Computed values

Within DFT-PBEsol, Pd₂RhIr (space group C2/m, monoclinic) is found to have a unit cell volume of 113.1 Å³ and a number of formula units Z of 2.
Ga₃CuAs₂Te₂ (space group P-4m2, tetragonal) was studied in r²SCAN+rVV10, where its unit cell volume equals 197.0 Å³ and its number of atoms in the cell equals 8.
Within PW91, WMoGe (space group R3m) is found to have a volume of the unit cell (hexagonal axes) of 145.9 Å³, a number of atoms in the cell of 9 and a volume per atom of 16.22 Å³.
ZrSrPI (space group R3m, rhombohedral) was studied in DFT-PBEsol, where its unit cell volume (hexagonal axes, Z = 3) equals 315.7 Å³.
Si₇Ge₂Sn₅ (space group R3m, rhombohedral) was studied in DFT-PBEsol, where its conventional cell volume (hexagonal axes, 42 atoms) equals 1062 Å³.
Within r²SCAN+rVV10, CdAt₂ (space group P4₂/nmc, tetragonal) is found to have a volume of the unit cell (Z = 2) of 261.0 Å³ and a volume per atom of 43.50 Å³.
Within DFT-PBE, TaTiC₂ (space group P4/mmm, tetragonal) is found to have a conventional cell volume (4 atoms) of 42.89 Å³.
GeAsTe2 (space group Pmmm) was studied in r²SCAN+rVV10, where its volume of the unit cell equals 102.4 Å³ and its number of formula units Z equals 1.